When Ag2NpO2(PO4)2 (C2/m, No. 12) is calculated with DFT-r2SCAN, the dNN(P–O) is 1.52 angstrom, the dNN(Np–O) is 1.77 angstrom and the dNN(Ag–O) is 2.13 angstrom. We ran r2SCAN+U on CaBi2MnO6 (R3, No. 146) and found that its elastic tensor component C15 is -19.7 GPa.